DFT results

- trigonal Cd2 Pb4 Se5 Te1 (space group P-3m1): r2SCAN+SOC volume of the unit cell (12 atoms) 335.5 Å³
- orthorhombic Ba2 O5 Y2 (space group Pnma): r2SCAN meta-GGA cell volume V (36 atoms) 668.9 Å³, volume per atom 18.58 Å³
- monoclinic Hf1 Mg1 N4 Ti1 Zn1 (space group P2/m): DFT (PBEsol) volume of the conventional unit cell 82.92 Å³, number of formula units Z 1, volume per atom 10.37 Å³
- tetragonal Fe3 Rh1 Ti4 (space group P4/mmm): r2SCAN meta-GGA cell volume V 108.5 Å³, number of formula units Z 1
- BiAlS2 (space group P21): r2SCAN meta-GGA volume of the conventional unit cell 203.2 Å³, number of atoms in the cell 8
- tetragonal Ba2 Mg1 Rh4 Sb3 (space group P-4m2): r2SCAN meta-GGA volume of the conventional unit cell 227.6 Å³, number of atoms in the cell 10
- hexagonal Ag1 C2 Sn1 Zr4 (space group P-6m2): DFT (PBEsol) volume of the conventional unit cell 137.8 Å³, number of atoms in the cell 8
- orthorhombic Cu3 Nb1 Ti2 (space group Amm2): PET-OMat-S (machine-learned potential) unit cell volume 178.2 Å³, number of atoms in the cell 12, volume per atom 14.85 Å³
- VNbSiGe (space group Pmm2): PET-MAD-S 1.6 (machine-learned potential) unit cell volume 60.43 Å³, number of formula units Z 1
- trigonal K1 N3 Zr2 (space group P-3m1): r2SCAN meta-GGA volume of the conventional unit cell 85.44 Å³, number of atoms in the cell 6
- GeBrCl (space group Pmn21): optB86b-vdW unit cell volume 170.3 Å³, number of formula units Z 2, volume per atom 28.38 Å³
- trigonal Pb2 Se1 Sn4 Te5 (space group P3m1): DFT (PBEsol) volume of the unit cell 371.9 Å³, number of formula units Z 1